Calculated properties

DFT-r2SCAN predicts that Ca2NBr (#166) has an enthalpy of formation of -1.6 eV per atom. DFT-r2SCAN predicts that LuWC2 (#166) has an enthalpy of formation of -0.4 eV per atom. r²SCAN+rVV10 gives HgCdZn2Te4 (#82) an enthalpy of formation of -0.4 eV per atom. DFT-r2SCAN gives Nb2W2CN (#99) an enthalpy of formation of -0.6 eV per atom. DFT-PBEsol gives Na4CuF5 (R-3m) an enthalpy of formation of -2.4 eV per atom. DFT-r2SCAN gives LuZrOsZn (#129) an enthalpy of formation of -0.4 eV per atom. r²SCAN+U+rVV10 gives AgMnBr3 (#148) an enthalpy of formation of -0.9 eV per atom. DFT-r2SCAN predicts that DyAuSn (F-43m) has an enthalpy of formation of -1.0 eV per atom. DFT (LDA) predicts that an atomically thin sheet of Ta2PdS6 (#12) (thickness 1 layer) has an enthalpy of formation of -1.0 eV per atom. DFT-PBE predicts that CdCr2Te4 (#227) has an enthalpy of formation of -0.3 eV per atom. DFT-PBE predicts that Na2(OH)I (#12) has an enthalpy of formation of -1.3 eV per atom. DFT-PBE predicts that LiMgCu2P2 (P-3m1) has an enthalpy of formation of -0.4 eV per atom.